[r2SCAN+rVV10] Ba2SnSb2 (Cmc2_1), at 600 K: wavenumber below which vibrational modes carry 50% of the heat current = 29 cm^-1, wavenumber below which vibrational modes carry 90% of the heat current = 72 cm^-1
[r²SCAN] terbium orthoniobate (C2/c), at 600 K: wavenumber below which vibrational modes carry 50% of the heat current = 73 cm^-1, wavenumber below which vibrational modes carry 90% of the heat current = 385 cm^-1
[r²SCAN] LaAs2P (Pm), at 300 K: wavenumber below which vibrational modes carry 50% of the heat current = 60 cm^-1, wavenumber below which vibrational modes carry 90% of the heat current = 120 cm^-1
[r2SCAN+U] Mn3SiS2F6 (C2), at 300 K: wavenumber below which vibrational modes carry 50% of the heat current = 62 cm^-1, wavenumber below which vibrational modes carry 90% of the heat current = 281 cm^-1
[r²SCAN] Ba6Lu2W3O18 (R-3m), at 300 K: wavenumber below which vibrational modes carry 50% of the heat current = 54 cm^-1, wavenumber below which vibrational modes carry 90% of the heat current = 255 cm^-1
[r²SCAN] Ca5Al2P6 (Pbam), at 600 K: wavenumber below which vibrational modes carry 50% of the heat current = 71 cm^-1, wavenumber below which vibrational modes carry 90% of the heat current = 184 cm^-1
[r2SCAN+U] Mn2GeO4 (Pnma), at 300 K: wavenumber below which vibrational modes carry 50% of the heat current = 58 cm^-1, wavenumber below which vibrational modes carry 90% of the heat current = 149 cm^-1
[r2SCAN+U] CoTeO4 (P2_1/c), at 600 K: wavenumber below which vibrational modes carry 50% of the heat current = 90 cm^-1, wavenumber below which vibrational modes carry 90% of the heat current = 207 cm^-1
[r2SCAN+rVV10] Pb2PdBr6 (P2_1/c), at 300 K: wavenumber below which vibrational modes carry 50% of the heat current = 19 cm^-1, wavenumber below which vibrational modes carry 90% of the heat current = 58 cm^-1
[r²SCAN] SrLaZnRuO6 (Pc), at 600 K: wavenumber below which vibrational modes carry 50% of the heat current = 50 cm^-1, wavenumber below which vibrational modes carry 90% of the heat current = 205 cm^-1
[r²SCAN] Cu2CdSiS4 (Pmn21), at 600 K: wavenumber below which vibrational modes carry 50% of the heat current = 35 cm^-1, wavenumber below which vibrational modes carry 90% of the heat current = 55 cm^-1
[r2SCAN+rVV10] Ba5CaTe6 (C2/m), at 300 K: wavenumber below which vibrational modes carry 50% of the heat current = 37 cm^-1, wavenumber below which vibrational modes carry 90% of the heat current = 74 cm^-1
[r²SCAN] NaMnP (P4/nmm), at 300 K: wavenumber below which vibrational modes carry 50% of the heat current = 71 cm^-1, wavenumber below which vibrational modes carry 90% of the heat current = 155 cm^-1
[r2SCAN+rVV10] Pb2HgO2Cl2 (C2/m), at 300 K: wavenumber below which vibrational modes carry 50% of the heat current = 36 cm^-1, wavenumber below which vibrational modes carry 90% of the heat current = 282 cm^-1
[r²SCAN] LiCaN (Pnma), at 300 K: wavenumber below which vibrational modes carry 50% of the heat current = 103 cm^-1, wavenumber below which vibrational modes carry 90% of the heat current = 251 cm^-1
[r²SCAN] TaPt2 (Cmcm), at 300 K: wavenumber below which vibrational modes carry 50% of the heat current = 51 cm^-1, wavenumber below which vibrational modes carry 90% of the heat current = 115 cm^-1